Computed values

amorphous Si$_{64}$N$_{36}$ (at.%, density 2.550 g/cm³) by r2SCAN+rVV10 (remark: a learned potential made the glass) => harmonic heat capacity (500 K) 0.906 J/(g K), harmonic heat capacity (600 K) 0.953 J/(g K)
amorphous Al$_{0.48}$La$_{0.23}$B$_{0.16}$Si$_{0.13}$O$_{0.935}$N$_{0.42}$ by r2SCAN+rVV10 (remark: a learned potential made the glass) => harmonic heat capacity (500 K) 0.682 J/(g K), harmonic heat capacity (600 K) 0.719 J/(g K)
amorphous Zr37La36Hf27 oxide by r2SCAN+rVV10 (remark: a learned potential made the glass) => harmonic heat capacity (100 K) 0.154 J/(g K), harmonic heat capacity (150 K) 0.226 J/(g K), harmonic heat capacity (200 K) 0.280 J/(g K), harmonic heat capacity (250 K) 0.319 J/(g K), harmonic heat capacity (300 K) 0.346 J/(g K), harmonic heat capacity (400 K) 0.379 J/(g K)
amorphous Fe50Ta50 by r2SCAN meta-GGA (remark: a learned potential made the glass) => harmonic heat capacity (100 K) 0.138 J/(g K), harmonic heat capacity (150 K) 0.171 J/(g K), harmonic heat capacity (200 K) 0.186 J/(g K), harmonic heat capacity (250 K) 0.194 J/(g K), harmonic heat capacity (300 K) 0.199 J/(g K), harmonic heat capacity (400 K) 0.204 J/(g K)
amorphous (GeO$_{2}$)$_{0.484}$(ZrO$_{2}$)$_{0.341}$(Nb$_{2}$O$_{5}$)$_{0.099}$(SiO$_{2}$)$_{0.077}$ by r2SCAN+rVV10 (remark: a learned potential made the glass) => harmonic heat capacity (100 K) 0.201 J/(g K), harmonic heat capacity (150 K) 0.303 J/(g K), harmonic heat capacity (200 K) 0.383 J/(g K), harmonic heat capacity (250 K) 0.444 J/(g K), harmonic heat capacity (300 K) 0.491 J/(g K), harmonic heat capacity (400 K) 0.555 J/(g K)
amorphous (In$_{2}$O$_{3}$)$_{0.628}$(Ga$_{2}$O$_{3}$)$_{0.142}$(MgO)$_{0.23}$ by r2SCAN+rVV10 (remark: a learned potential made the glass) => harmonic heat capacity (100 K) 0.175 J/(g K), harmonic heat capacity (150 K) 0.258 J/(g K), harmonic heat capacity (200 K) 0.322 J/(g K), harmonic heat capacity (250 K) 0.368 J/(g K), harmonic heat capacity (300 K) 0.401 J/(g K), harmonic heat capacity (400 K) 0.442 J/(g K)
amorphous (HfO$_{2}$)$_{0.718}$(La$_{2}$O$_{3}$)$_{0.147}$(Al$_{2}$O$_{3}$)$_{0.135}$ by r2SCAN+rVV10 (remark: a learned potential made the glass) => harmonic heat capacity (100 K) 0.134 J/(g K), harmonic heat capacity (150 K) 0.199 J/(g K), harmonic heat capacity (200 K) 0.250 J/(g K), harmonic heat capacity (250 K) 0.288 J/(g K), harmonic heat capacity (300 K) 0.316 J/(g K), harmonic heat capacity (400 K) 0.352 J/(g K)
amorphous Ge24As10Te42Se24 by r2SCAN+rVV10 (remark: a learned potential made the glass) => harmonic heat capacity (500 K) 0.252 J/(g K), harmonic heat capacity (600 K) 0.253 J/(g K)
amorphous (HfO$_{2}$)$_{0.53}$(ZrO$_{2}$)$_{0.34}$(TiO$_{2}$)$_{0.13}$ by r2SCAN+rVV10 (remark: a learned potential made the glass) => harmonic heat capacity (100 K) 0.138 J/(g K), harmonic heat capacity (150 K) 0.211 J/(g K), harmonic heat capacity (200 K) 0.269 J/(g K), harmonic heat capacity (250 K) 0.313 J/(g K), harmonic heat capacity (300 K) 0.344 J/(g K), harmonic heat capacity (400 K) 0.384 J/(g K)
amorphous Si$_{0.55}$La$_{0.26}$Zr$_{0.19}$O$_{1.034}$N$_{0.557}$ by r2SCAN+rVV10 (remark: a learned potential made the glass) => harmonic heat capacity (500 K) 0.578 J/(g K), harmonic heat capacity (600 K) 0.608 J/(g K)
amorphous Ge36S50Se14 by r2SCAN+rVV10 (remark: a learned potential made the glass) => harmonic heat capacity (100 K) 0.254 J/(g K), harmonic heat capacity (150 K) 0.330 J/(g K), harmonic heat capacity (200 K) 0.375 J/(g K), harmonic heat capacity (250 K) 0.403 J/(g K), harmonic heat capacity (300 K) 0.421 J/(g K), harmonic heat capacity (400 K) 0.440 J/(g K)
amorphous Sb$_{25}$Se$_{44}$S$_{31}$ by r2SCAN+rVV10 (remark: a learned potential made the glass) => harmonic heat capacity (500 K) 0.324 J/(g K), harmonic heat capacity (600 K) 0.327 J/(g K)
amorphous Ni$_{55}$Zr$_{26}$W$_{9}$N$_{10}$ by r2SCAN meta-GGA (remark: a learned potential made the glass) => harmonic heat capacity (100 K) 0.193 J/(g K), harmonic heat capacity (150 K) 0.250 J/(g K), harmonic heat capacity (200 K) 0.280 J/(g K), harmonic heat capacity (250 K) 0.297 J/(g K), harmonic heat capacity (300 K) 0.308 J/(g K), harmonic heat capacity (400 K) 0.320 J/(g K)